We ran r2SCAN meta-GGA on Gd6NiSi2S14 (P3) and found that its E above hull is 0.0 meV/atom, its cohesive energy is 5.27 eV atom⁻¹ and its density is 5.18 g/cm3.

When Rb2MnBr2Cl2 (Immm) is calculated with r²SCAN+U+rVV10, the E above hull is 56 meV/atom and the density is 3.57 g/cm3.

We ran r2SCAN meta-GGA on Rb3HfF7 (Cm) and found that its E above hull is 0.0 meV/atom, its cohesive energy is 4.89 eV atom⁻¹, its density is 4.33 g/cm3 and its formation energy with SOC is -3.552 eV atom⁻¹.

We ran r²SCAN+rVV10 on BaCaCdSb2 (Cmc2_1) and found that its E above hull is 0.0 meV/atom, its cohesive energy is 3.34 eV atom⁻¹, its density is 5.40 g/cm3 and its formation energy with SOC is -1.069 eV atom⁻¹.

We ran r²SCAN+rVV10 on Ba2Mn2Sb2O (P6_3/mmc) and found that its E above hull is 0.0 meV/atom, its cohesive energy is 4.23 eV atom⁻¹, its density is 5.64 g/cm3 and its formation energy with SOC is -1.398 eV atom⁻¹.

We ran r2SCAN meta-GGA on Li3Tb2YS6 (C2/m) (remark: 4f levels left out) and found that its E above hull is 0.0 meV/atom and its density is 4.18 g/cm3.

When K2NaTcO4 (I-4) is calculated with r2SCAN meta-GGA, the E above hull is 42 meV/atom, the cohesive energy is 4.27 eV atom⁻¹ and the density is 3.25 g/cm3.

We ran r2SCAN meta-GGA on TiRuZn (I4mm) and found that its E above hull is 68 meV/atom, its cohesive energy is 4.66 eV atom⁻¹ and its density is 8.27 g/cm3.

When La4CBi2 (P2_1/m) is calculated with r²SCAN+rVV10, the E above hull is 62 meV/atom, the cohesive energy is 5.04 eV atom⁻¹, the density is 7.19 g/cm3 and the formation energy with SOC is -0.784 eV atom⁻¹.

We ran r2SCAN meta-GGA on K2LiAsO4 (C2/m) and found that its E above hull is 0.0 meV/atom, its cohesive energy is 4.15 eV atom⁻¹ and its density is 3.11 g/cm3.

We ran r2SCAN meta-GGA on Tl2MnTe3O12 (R-3m) and found that its E above hull is 0.0 meV/atom, its cohesive energy is 3.89 eV atom⁻¹, its density is 6.87 g/cm3 and its formation energy with SOC is -1.170 eV atom⁻¹.

When RbO3 (P2_1) is calculated with r2SCAN meta-GGA, the E above hull is 45 meV/atom, the cohesive energy is 2.98 eV atom⁻¹ and the density is 3.15 g/cm3.

We ran r2SCAN meta-GGA on NaBeN (Cmce) and found that its E above hull is 0.0 meV/atom, its cohesive energy is 3.97 eV atom⁻¹ and its density is 2.36 g/cm3.

We ran r2SCAN meta-GGA on MgCd2As2 (P-3m1) and found that its E above hull is 44 meV/atom, its cohesive energy is 2.26 eV atom⁻¹ and its density is 5.94 g/cm3.

We ran r2SCAN meta-GGA on Ba2Cu2P2Te2O13 (C2/c) and found that its E above hull is 0.0 meV/atom, its cohesive energy is 4.90 eV atom⁻¹, its density is 5.22 g/cm3 and its formation energy with SOC is -2.037 eV atom⁻¹.

When CsTmZnSe3 (Cmcm) is calculated with r²SCAN+rVV10 (remark: 4f levels left out), the E above hull is 0.0 meV/atom and the density is 5.78 g/cm3. Measurements on CsTmZnSe3 (Cmcm) find a density of 5.711 g/cm³ (orthorhombic, 153 K, calculated from lattice parameters).